Simulation summary

PtPdGeSi in Pmn21 by SevenNet-0 (machine-learned potential) → volume of the conventional unit cell (Z = 2) 128.3 Å³, volume per atom 16.04 Å³
orthorhombic TiPSe in Immm by HISS+SOC → volume of the conventional unit cell (Z = 4) 193.2 Å³
SmCuS2 in P21/c by DFT (PBE) → volume of the conventional unit cell (Z = 4) 313.0 Å³
trigonal MgAgInSn in P3m1 by PET-MAD-S 1.6 (machine-learned potential) → volume of the conventional unit cell 98.01 Å³, number of atoms in the cell 4, volume per atom 24.50 Å³
Zr2TiGeO8 in Cm by SevenNet-0 (machine-learned potential) → volume of the conventional unit cell (24 atoms) 328.5 Å³
tetragonal Li3NiOF3 in P4/mmm by r²SCAN+U → volume of the conventional unit cell 67.44 Å³, number of formula units Z 1, volume per atom 8.430 Å³
tetragonal TaSbS5 in I4mm by DFT (PBEsol) (remark: doubtful) → volume of the conventional unit cell 457.7 Å³, number of formula units Z 2
rhombohedral BaCu2Al in R-3m by HSEsol → volume of the conventional unit cell (hexagonal axes) 272.8 Å³, number of atoms in the cell 12